DFT results

With r2SCAN+D3(BJ), we obtain for PtPO<sub>2</sub>F<sub>6</sub> in Cmmm (remark: doubtful: two programs disagree under rVV10) a lattice constant b of 7.709 Å.